Simulation summary

According to the study of doping limits (r2SCAN, against HSE06's band edges), BaCaGe (Pnma) has an n-type doping limit below the conduction band minimum of -0.72 eV.
According to r2SCAN with HSE06 band edges, ZrSi2 on Cd2SeTe(110) (remark: this method failed a lab check: a barrier's change between two contacts on one III–V crystal; this method failed a lab check: a barrier's change between two nitrides or other such compounds on Si or Ge) has an n-type Schottky barrier of -0.09 eV and a p-type Schottky barrier of 1.18 eV.
At the r2SCAN+rVV10 level, Al4V2O9 (P-3c1) shows a total magnetic moment per atom of 0.13 μB per atom.
At the PET-MAD-S 1.6 (machine-learned potential) level, ruarsite (RuAsS) (P21/c) (remark: without LO-TO splitting) shows a highest phonon wavenumber at q = 0 (without LO–TO splitting) of 444 cm⁻¹.
At the r²SCAN level, Pt12Ga3Si (P4/mmm) shows a density of states at the Fermi level of 0.53 per eV per atom.
At the r2SCAN with HSE06 band edges level, interstitial O in alpha-cristobalite GeO2 (P41212) shows a (-/2-) charge transition level above the VBM of 3.66 eV and a (-/2-) charge transition level below the CBM of 1.79 eV.
According to r2SCAN+rVV10, NiSeCl (Pmmn) has a Vzz(Cl) of -14.5 ×10²¹ V/m², an electric field gradient asymmetry η at the chlorine nucleus of 0.07, a modulus of the chlorine nuclear quadrupole coupling e²Qq/h of 28.7 MHz and a position of the highest-frequency peak in the chlorine NQR spectrum of 14.3 MHz.
At the r2SCAN+rVV10 level, LaY3Te6 (P21/m) shows a computed smallest direct gap of 0.55 eV and a computed band gap in the presence of spin-orbit coupling of 0.40 eV.